| crystal | symmetry | system | method | result |
|---|---|---|---|---|
| Y₄Mg₃ | I4/mmm, No. 139 | - | r2SCAN | magnetic moment 0.37 μB/atom |
| V₃Sb(100) covered by NiSi₂(110) | - | - | r2SCAN+rVV10 | work of separation 2.93 J/m²; shortest distance across 2.30 Å; contact potential 1.14 eV |
| TeO₂(101)/Ba₂SnO₄(001) interface | - | - | r2SCAN+rVV10 with HSE06 band edges | conduction offset (film less substrate) -0.208 eV |
| Na₂CdIrCl₈ | P2/m, No. 10 | - | r2SCAN+rVV10 | electron effective mass 40.00 m_e |
| La3GeN | P4/mbm | - | r2SCAN+rVV10 | plasma frequency 3.11 eV; rms Fermi velocity 4.04 ×10⁵ m/s; resistivity times mean free path 21.7 ×10⁻¹⁶ Ω m²; lowest plasma frequency 2.92 eV; highest plasma frequency 3.46 eV; resistivity times mean free path along best axis 17.4 ×10⁻¹⁶ Ω m² |
| WPt₁₂Sn₃ | P4/mmm, No. 123 | - | r2SCAN | magnetisation 0.045 T; spin polarisation at Fermi level 26 % |
| SrS₂O₇ | Pa-3, No. 205 | - | r2SCAN | density 2.24 g/cm³; energy above competing phases 73 meV/atom; cohesive energy 4.62 eV/atom |
| Au₂InBi | Pm, No. 6 | - | r2SCAN | field gradient Vzz (In) -4.24 ×10²¹ V/m²; field gradient's asymmetry (In) 0.07; quadrupole coupling size (In) 79.2 MHz; highest NQR line (In) 13.2 MHz; field gradient Vzz (Bi) 2.84 ×10²¹ V/m² |
| K₂Cr₂USe₆ | C2/m, No. 12 | - | r2SCAN+rVV10 shifted to the HSE06 gap | refractive index at long wavelengths 2.48; electronic permittivity 6.13; refractive index at 589 nm 2.70; birefringence at long wavelengths 0.364; birefringence at 589 nm 0.652; onset of direct absorption at 1 per μm 1.88 eV |
| CuFeTeO₆ | P4₂nm, No. 102 | - | r2SCAN+U | calculated least direct gap 0.56 eV; calculated band gap with spin-orbit coupling 0.53 eV |
| LaP₃O₉ | Cc, No. 9 | - | r2SCAN | field gradient Vzz (La) -7.34 ×10²¹ V/m²; field gradient's asymmetry (La) 0.29; quadrupole coupling size (La) 36.5 MHz; highest NQR line (La) 7.76 MHz |
| CoNi₆Sn | P-6m2, No. 187 | - | r2SCAN | colour CIELAB (L*) 85; colour CIELAB (a*) -1; colour CIELAB (b*) 6; colour CIELAB (C*) 6 |
| CoRuGa₂ | P4/mmm, No. 123 | - | r2SCAN | resistivity times mean free path along worst axis 15.3 ×10⁻¹⁶ Ω m² |
| Ba₂CaSe₃ | P-3m1, No. 164 | - | r2SCAN+rVV10 | volume 32.5 Å³/atom |
| ordered Ta₀.₈Nb₀.₂Re | Pm, No. 6 | (1 0 0) slab | r2SCAN | surface energy 3.27 J/m2 |
| Ag2Ti2P2S11 | Pnma | (101) surface, ending in 2 S over AgS, from the bulk band edges | HSE06 | surface electron affinity 4.69 eV |